Simulation summary

DFT-PBEsol run on Co₈W₃Nb (#115) finished: unit cell volume = 141.5 Å³, number of formula units Z = 1
DFT-r2SCAN run on PdTe (#44) finished: unit cell volume = 281.0 Å³, number of formula units Z = 6
DFT-HSE06 run on In₂Rh₂LaB (#123) finished: unit cell volume = 112.6 Å³, number of atoms in the cell = 6
SevenNet-l3i5 (machine-learned potential) run on MoRu₅ (#164) finished: cell volume V = 171.8 Å³, number of formula units Z = 2